Computed values

[r2SCAN + spin-orbit coupling] Ni2In-type BaH2, holes: thermopower S with 1e+18 carriers/cm³ at 600 K = 528 μV/K, thermopower S with 1e+19 carriers/cm³ at 600 K = 331 μV/K, thermopower S with 1e+20 carriers/cm³ at 600 K = 145 μV/K, thermopower S with 1e+21 carriers/cm³ at 600 K = 52 μV/K
[HSE06 + spin-orbit coupling] Na6Ge2S7 (C2/c), holes (remark: The holes are so heavy that they may hop rather than move in bands, which the calculation assumes): thermopower S with 1e+18 carriers/cm³ at 600 K = 780 μV/K, thermopower S with 1e+19 carriers/cm³ at 600 K = 582 μV/K, thermopower S with 1e+20 carriers/cm³ at 600 K = 384 μV/K, thermopower S with 1e+21 carriers/cm³ at 600 K = 190 μV/K
[HSE06 + spin-orbit coupling] TiFeCoAl (F-43m), electrons: thermopower S with 1e+18 carriers/cm³ at 600 K = -794 μV/K, thermopower S with 1e+19 carriers/cm³ at 600 K = -595 μV/K, thermopower S with 1e+20 carriers/cm³ at 600 K = -398 μV/K, thermopower S with 1e+21 carriers/cm³ at 600 K = -206 μV/K
[HSE06 + spin-orbit coupling] AgAlSiS4 (I-4), holes: thermopower S with 1e+18 carriers/cm³ at 600 K = 791 μV/K, thermopower S with 1e+19 carriers/cm³ at 600 K = 593 μV/K, thermopower S with 1e+20 carriers/cm³ at 600 K = 395 μV/K, thermopower S with 1e+21 carriers/cm³ at 600 K = 199 μV/K
[HSE06 + spin-orbit coupling] Ca6PtO8 (Fm-3m), electrons: thermopower S with 1e+18 carriers/cm³ at 600 K = -642 μV/K, thermopower S with 1e+19 carriers/cm³ at 600 K = -444 μV/K, thermopower S with 1e+20 carriers/cm³ at 600 K = -251 μV/K, thermopower S with 1e+21 carriers/cm³ at 600 K = -89 μV/K
[r2SCAN + spin-orbit coupling] ordered Sr0.5Ca0.5S (R-3m), electrons: thermopower S with 1e+18 carriers/cm³ at 600 K = -589 μV/K, thermopower S with 1e+19 carriers/cm³ at 600 K = -392 μV/K, thermopower S with 1e+20 carriers/cm³ at 600 K = -202 μV/K, thermopower S with 1e+21 carriers/cm³ at 600 K = -63 μV/K
[r2SCAN + spin-orbit coupling] Dy2O2Te (I4/mmm), electrons (remark: The undoped crystal's own electrons and holes change the coefficient by 10 μV/K or more up to 10¹⁸ per cm³ at 900 K, and the second set's often at heavier doping and lower temperature too. Those values hang on the gap, and on giving electrons and holes the same relaxation time. r2SCAN usually makes a gap too narrow. In the DFT code and without spin-orbit coupling, HSE06 gives these bands a gap of 1.68 eV): thermopower S with 1e+18 carriers/cm³ at 600 K = -691 μV/K, thermopower S with 1e+19 carriers/cm³ at 600 K = -492 μV/K, thermopower S with 1e+20 carriers/cm³ at 600 K = -294 μV/K, thermopower S with 1e+21 carriers/cm³ at 600 K = -97 μV/K
[r2SCAN + spin-orbit coupling] chalcopyrite BeSiN2 (I-42d), electrons: thermopower S with 1e+18 carriers/cm³ at 600 K = -524 μV/K, thermopower S with 1e+19 carriers/cm³ at 600 K = -331 μV/K, thermopower S with 1e+20 carriers/cm³ at 600 K = -164 μV/K, thermopower S with 1e+21 carriers/cm³ at 600 K = -49 μV/K
[HSE06 + spin-orbit coupling] Ca2RuH6 (Fm-3m), holes (remark: The holes are so heavy that they may hop rather than move in bands, which the calculation assumes): thermopower S with 1e+18 carriers/cm³ at 600 K = 891 μV/K, thermopower S with 1e+19 carriers/cm³ at 600 K = 692 μV/K, thermopower S with 1e+20 carriers/cm³ at 600 K = 494 μV/K, thermopower S with 1e+21 carriers/cm³ at 600 K = 295 μV/K
[HSE06 + spin-orbit coupling] Ba2ZnS3 (Pnma), electrons: thermopower S with 1e+18 carriers/cm³ at 600 K = -529 μV/K, thermopower S with 1e+19 carriers/cm³ at 600 K = -332 μV/K, thermopower S with 1e+20 carriers/cm³ at 600 K = -151 μV/K, thermopower S with 1e+21 carriers/cm³ at 600 K = -49 μV/K
[HSE06 + spin-orbit coupling] SrGa2SiO6 (C2/c), holes: thermopower S with 1e+18 carriers/cm³ at 600 K = 709 μV/K, thermopower S with 1e+19 carriers/cm³ at 600 K = 511 μV/K, thermopower S with 1e+20 carriers/cm³ at 600 K = 315 μV/K, thermopower S with 1e+21 carriers/cm³ at 600 K = 136 μV/K
[r2SCAN + spin-orbit coupling] ordered Hg0.2Cd0.8Te (R3m), electrons (remark: The undoped crystal's own electrons and holes change the coefficient by 10 μV/K or more up to 10¹⁸ per cm³ at 900 K, and the second set's often at heavier doping and lower temperature too. Those values hang on the gap, and on giving electrons and holes the same relaxation time. r2SCAN usually makes a gap too narrow. HSE06 gives these bands a gap of 0.75 eV): thermopower S with 1e+18 carriers/cm³ at 600 K = -235 μV/K, thermopower S with 1e+19 carriers/cm³ at 600 K = -98 μV/K
[HSE06 + spin-orbit coupling] SrGa2P2 (R-3m), electrons: thermopower S with 1e+18 carriers/cm³ at 600 K = -574 μV/K, thermopower S with 1e+19 carriers/cm³ at 600 K = -414 μV/K, thermopower S with 1e+20 carriers/cm³ at 600 K = -223 μV/K, thermopower S with 1e+21 carriers/cm³ at 600 K = -75 μV/K
[r2SCAN + spin-orbit coupling] Ba3In4O9 (R32), holes: thermopower S with 1e+18 carriers/cm³ at 600 K = 808 μV/K, thermopower S with 1e+19 carriers/cm³ at 600 K = 610 μV/K, thermopower S with 1e+20 carriers/cm³ at 600 K = 411 μV/K, thermopower S with 1e+21 carriers/cm³ at 600 K = 211 μV/K
[r2SCAN + spin-orbit coupling] SrZnO2 (P3121), holes: thermopower S with 1e+18 carriers/cm³ at 600 K = 823 μV/K, thermopower S with 1e+19 carriers/cm³ at 600 K = 625 μV/K, thermopower S with 1e+20 carriers/cm³ at 600 K = 427 μV/K, thermopower S with 1e+21 carriers/cm³ at 600 K = 234 μV/K
[HSE06 + spin-orbit coupling] BaAg2MgV2O8 (P-3), holes: thermopower S with 1e+18 carriers/cm³ at 600 K = 842 μV/K, thermopower S with 1e+19 carriers/cm³ at 600 K = 643 μV/K, thermopower S with 1e+20 carriers/cm³ at 600 K = 445 μV/K, thermopower S with 1e+21 carriers/cm³ at 600 K = 245 μV/K
[HSE06 + spin-orbit coupling] BaAg2SnSe4 (I222), electrons: thermopower S with 1e+18 carriers/cm³ at 600 K = -426 μV/K, thermopower S with 1e+19 carriers/cm³ at 600 K = -236 μV/K, thermopower S with 1e+20 carriers/cm³ at 600 K = -103 μV/K, thermopower S with 1e+21 carriers/cm³ at 600 K = -68 μV/K
[HSE06 + spin-orbit coupling] Ag2AuAsS4 (I-4), electrons: thermopower S with 1e+18 carriers/cm³ at 600 K = -340 μV/K, thermopower S with 1e+19 carriers/cm³ at 600 K = -162 μV/K, thermopower S with 1e+20 carriers/cm³ at 600 K = -57 μV/K
[HSE06 + spin-orbit coupling] SrC2O4·H2O (P-1), holes (remark: The holes are so heavy that they may hop rather than move in bands, which the calculation assumes): thermopower S with 1e+18 carriers/cm³ at 600 K = 822 μV/K, thermopower S with 1e+19 carriers/cm³ at 600 K = 624 μV/K, thermopower S with 1e+20 carriers/cm³ at 600 K = 426 μV/K, thermopower S with 1e+21 carriers/cm³ at 600 K = 227 μV/K
[HSE06 + spin-orbit coupling] ordered Mg0.5Hg0.5Se (Pmn21), electrons: thermopower S with 1e+18 carriers/cm³ at 600 K = -333 μV/K, thermopower S with 1e+19 carriers/cm³ at 600 K = -154 μV/K, thermopower S with 1e+20 carriers/cm³ at 600 K = -49 μV/K
[r2SCAN + spin-orbit coupling] BiMg2InO6 (R3), holes: thermopower S with 1e+18 carriers/cm³ at 600 K = 847 μV/K, thermopower S with 1e+19 carriers/cm³ at 600 K = 649 μV/K, thermopower S with 1e+20 carriers/cm³ at 600 K = 451 μV/K, thermopower S with 1e+21 carriers/cm³ at 600 K = 253 μV/K
[r2SCAN + spin-orbit coupling] Ag2CdSnS4 (Pmn21), holes (remark: The undoped crystal's own electrons and holes change the coefficient by 10 μV/K or more up to 10¹⁹ per cm³ at 900 K, and the second set's often at heavier doping and lower temperature too. Those values hang on the gap, and on giving electrons and holes the same relaxation time. r2SCAN usually makes a gap too narrow. HSE06 gives these bands a gap of 1.41 eV): thermopower S with 1e+18 carriers/cm³ at 600 K = 621 μV/K, thermopower S with 1e+19 carriers/cm³ at 600 K = 427 μV/K, thermopower S with 1e+20 carriers/cm³ at 600 K = 241 μV/K, thermopower S with 1e+21 carriers/cm³ at 600 K = 116 μV/K
[HSE06 + spin-orbit coupling] BaCaMgP2 (Cmc21), holes: thermopower S with 1e+18 carriers/cm³ at 600 K = 547 μV/K, thermopower S with 1e+19 carriers/cm³ at 600 K = 352 μV/K, thermopower S with 1e+20 carriers/cm³ at 600 K = 176 μV/K, thermopower S with 1e+21 carriers/cm³ at 600 K = 64 μV/K
[HSE06 + spin-orbit coupling] cubic perovskite CsCdF3 (Pm-3m), electrons: thermopower S with 1e+18 carriers/cm³ at 600 K = -472 μV/K, thermopower S with 1e+19 carriers/cm³ at 600 K = -277 μV/K, thermopower S with 1e+20 carriers/cm³ at 600 K = -108 μV/K